Calculated properties

SevenNet-0 (machine-learned potential) predicts that BaSrZnTeO6 [F-43m] has a lowest optical phonon at the zone centre (negative if imaginary) of -72.23 cm⁻¹. PET-MAD-S 1.6+D3(BJ) (machine-learned potential) predicts that Ag1 As2 Ga3 Se2 [P-4m2, #115] (ε_biax = -1.2% in the (110) plane) has a lowest optical phonon at the zone centre (negative if imaginary) of 32.86 cm⁻¹. PET-OMat-S (machine-learned potential) predicts that Ca1 Cl6 Sb1 Tl1 [P312, #149] has a lowest optical phonon at the zone centre (negative if imaginary) of 29.71 cm⁻¹. DFT-r2SCAN predicts that Cl3 Cs1 Li2 [Immm, #71] has a lowest optical phonon at the zone centre (negative if imaginary) of 50.85 cm⁻¹. HSE12s gives Cr1 Si1 [P2_13, #198] a lowest optical phonon at the zone centre (negative if imaginary) of -206.2 cm⁻¹. DFT-r2SCAN predicts that C1 Si1 Ti3 [Pm-3m, #221] has a lowest optical phonon at the zone centre (negative if imaginary) of 108.0 cm⁻¹. DFT-PBEsol predicts that Al2 Ga1 N4 Sc1 [P3m1, #156] (uniaxial [0001] strain of -0.5%) has a lowest optical phonon at the zone centre (negative if imaginary) of 114.2 cm⁻¹, a mean lattice thermal conductivity at 300 K of 68.31 W/(m K), a lattice thermal conductivity across the c axis at 300 K of 86.70 W/(m K), a lattice thermal conductivity along the c axis at 300 K of 31.54 W/(m K) and a mean lattice thermal conductivity at 300 K with a single isotope of each element of 69.81 W/(m K). MACE-MPA-0 (machine-learned potential) gives Ir1 Mn1 Ni1 V1 [Pmmm, #47] (uniaxial [100] strain of -1%) a lowest optical phonon at the zone centre (negative if imaginary) of 143.9 cm⁻¹.